{"compound": "HfAg3", "space_group": "P63/mmc, No. 194", "method": "DFT (PBEsol)", "conventional cell volume [Å³]": 286.9, "number of formula units Z": 4}
{"compound": "HgZnF3", "space_group": "P-31m, No. 162", "method": "r2SCAN meta-GGA", "conventional cell volume (10 atoms) [Å³]": 182.4, "volume per atom [Å³]": 18.24}
{"compound": "La2NiMnS6", "space_group": "Fm-3m", "method": "MACE-MPA-0 (machine-learned potential)", "conventional cell volume (Z = 4) [Å³]": 794.0, "volume per atom [Å³]": 19.85}
{"compound": "YOsGe3", "space_group": "I4mm", "method": "HSE06 hybrid DFT", "conventional cell volume (Z = 2) [Å³]": 190.8}